{"formula": "O₇Rb₂W₂", "sg": "P2₁/c", "xc": "r²SCAN", "main component V_zz of the EFG tensor at Rb [×10²¹ V/m²]": -3.73, "electric field gradient asymmetry η at the rubidium nucleus": 0.62, "unsigned quadrupole coupling constant (QCC) of Rb [MHz]": 12.0, "highest ν_NQR(Rb) [MHz]": 6.39, "main component V_zz of the EFG tensor at W [×10²¹ V/m²]": 19.6, "electric field gradient asymmetry η at the tungsten nucleus": 0.94}
{"formula": "AlLaSr", "sg": "P6₃/mmc", "xc": "r²SCAN", "main component V_zz of the EFG tensor at Sr [×10²¹ V/m²]": 2.21, "electric field gradient asymmetry η at the strontium nucleus": 0.00, "unsigned quadrupole coupling constant (QCC) of Sr [MHz]": 16.3, "highest ν_NQR(Sr) [MHz]": 2.72, "main component V_zz of the EFG tensor at La [×10²¹ V/m²]": -5.99, "electric field gradient asymmetry η at the lanthanum nucleus": 0.00}
{"formula": "NaAg(CO3)2", "sg": "R-3", "xc": "r²SCAN", "main component V_zz of the EFG tensor at Na [×10²¹ V/m²]": -0.71, "electric field gradient asymmetry η at the sodium nucleus": 0.00, "unsigned quadrupole coupling constant (QCC) of Na [MHz]": 1.78, "highest ν_NQR(Na) [MHz]": 0.889, "main component V_zz of the EFG tensor at Ag [×10²¹ V/m²]": -0.97, "electric field gradient asymmetry η at the silver nucleus": 0.00}
{"formula": "Cu2TiAl", "sg": "P63/mmc", "xc": "r²SCAN", "main component V_zz of the EFG tensor at Cu [×10²¹ V/m²]": -0.18, "electric field gradient asymmetry η at the copper nucleus": 0.00, "unsigned quadrupole coupling constant (QCC) of Cu [MHz]": 0.980, "highest ν_NQR(Cu) [MHz]": 0.490, "main component V_zz of the EFG tensor at Ti [×10²¹ V/m²]": -2.09, "electric field gradient asymmetry η at the titanium nucleus": 0.00}
{"formula": "Cr₄CuHgS₈", "sg": "F4̄3m", "xc": "r²SCAN", "main component V_zz of the EFG tensor at Cu [×10²¹ V/m²]": 0.00, "main component V_zz of the EFG tensor at Hg [×10²¹ V/m²]": 0.00, "main component V_zz of the EFG tensor at Cr [×10²¹ V/m²]": -0.91, "electric field gradient asymmetry η at the chromium nucleus": 0.00, "unsigned quadrupole coupling constant (QCC) of Cr [MHz]": 3.30, "highest ν_NQR(Cr) [MHz]": 1.65}
{"formula": "AgIn2Ga5", "sg": "P21/m", "xc": "r²SCAN", "main component V_zz of the EFG tensor at Ag [×10²¹ V/m²]": 6.82, "electric field gradient asymmetry η at the silver nucleus": 0.72}
{"formula": "Ta4C2PS", "sg": "P-6m2", "xc": "r²SCAN", "main component V_zz of the EFG tensor at C [×10²¹ V/m²]": 0.37, "electric field gradient asymmetry η at the carbon nucleus": 0.00, "main component V_zz of the EFG tensor at P [×10²¹ V/m²]": -0.09, "electric field gradient asymmetry η at the phosphorus nucleus": 0.00, "main component V_zz of the EFG tensor at S [×10²¹ V/m²]": 4.33, "electric field gradient asymmetry η at the sulfur nucleus": 0.00}
{"formula": "Ti4ZnInC2", "sg": "P-6m2", "xc": "r²SCAN", "main component V_zz of the EFG tensor at Zn [×10²¹ V/m²]": -11.2, "electric field gradient asymmetry η at the zinc nucleus": 0.00, "unsigned quadrupole coupling constant (QCC) of Zn [MHz]": 33.1, "highest ν_NQR(Zn) [MHz]": 9.92, "main component V_zz of the EFG tensor at In [×10²¹ V/m²]": -23.2, "electric field gradient asymmetry η at the indium nucleus": 0.00}
{"formula": "InMn₂O₅", "sg": "Pbam", "xc": "r2SCAN+U", "main component V_zz of the EFG tensor at In [×10²¹ V/m²]": 8.58, "electric field gradient asymmetry η at the indium nucleus": 0.75, "unsigned quadrupole coupling constant (QCC) of In [MHz]": 160, "highest ν_NQR(In) [MHz]": 25.5}
{"formula": "AgAlCl₆Cs₂", "sg": "P3̄m1", "xc": "r2SCAN+rVV10", "main component V_zz of the EFG tensor at Cs [×10²¹ V/m²]": 5.29, "electric field gradient asymmetry η at the cesium nucleus": 0.00, "unsigned quadrupole coupling constant (QCC) of Cs [MHz]": 0.438, "highest ν_NQR(Cs) [MHz]": 0.094, "main component V_zz of the EFG tensor at Ag [×10²¹ V/m²]": -3.00, "electric field gradient asymmetry η at the silver nucleus": 0.00}
{"formula": "Nb2Co2InBi", "sg": "I-42d", "xc": "r²SCAN", "main component V_zz of the EFG tensor at Bi [×10²¹ V/m²]": 5.71, "electric field gradient asymmetry η at the bismuth nucleus": 0.00, "unsigned quadrupole coupling constant (QCC) of Bi [MHz]": 58.3, "highest ν_NQR(Bi) [MHz]": 9.71}
{"formula": "Cl₆RbThTl", "sg": "P3̄1c", "xc": "r2SCAN+rVV10", "main component V_zz of the EFG tensor at Th [×10²¹ V/m²]": 9.42, "electric field gradient asymmetry η at the thorium nucleus": 0.00, "unsigned quadrupole coupling constant (QCC) of Th [MHz]": 708, "highest ν_NQR(Th) [MHz]": 212, "main component V_zz of the EFG tensor at Cl [×10²¹ V/m²]": 3.32, "electric field gradient asymmetry η at the chlorine nucleus": 0.61}